DFT results

formula, symmetry, theory, remark, result
trigonal K7TlCa8Bi8Cl48, P-3, HSEsol, -, unit cell volume 2310 Å³; number of formula units Z 1; volume per atom 32.09 Å³
trigonal Se4S, P3_221, r²SCAN, -, unit cell volume 433.4 Å³; number of atoms in the cell 15
2H-CaGe2, -, PBE, -, unit cell volume (6 atoms) 145.1 Å³; volume per atom 24.18 Å³
Mn2Fe3Pd3Ni2, P4mm, r²SCAN, not the ground state, unit cell volume 132.7 Å³; number of atoms in the cell 10
ZrGe2SiO8, Immm, PBE, -, unit cell volume (Z = 2) 245.7 Å³; volume per atom 10.24 Å³
tetragonal Ba2PNbO6, P4/mmm, MACE-MPA-0 (machine-learned potential), doubtful: it relaxed to a cell whose proportions differ from the given one's by over 8%, unit cell volume (Z = 1) 148.5 Å³
cubic double perovskite Ba2ScTaO6, -, r²SCAN, -, unit cell volume (40 atoms) 558.8 Å³
zinc-blende ZnSe, F-43m, rev-vdW-DF2, -, unit cell volume 187.9 Å³; number of atoms in the cell 8; volume per atom 23.49 Å³
monoclinic Ti6C3N2, C2/m, PBEsol, -, unit cell volume 231.9 Å³; number of formula units Z 2; volume per atom 10.54 Å³
Ni6TaSb, Cmmm, PET-OMat-S (machine-learned potential), -, unit cell volume 201.2 Å³; number of formula units Z 2
Ba2CuS3, P-6, SevenNet-0 (machine-learned potential), -, unit cell volume 213.3 Å³; number of formula units Z 1
AlGa2N3, Cmc21, MACE-MPA-0 (machine-learned potential), -, unit cell volume 272.5 Å³; number of atoms in the cell 24; volume per atom 11.35 Å³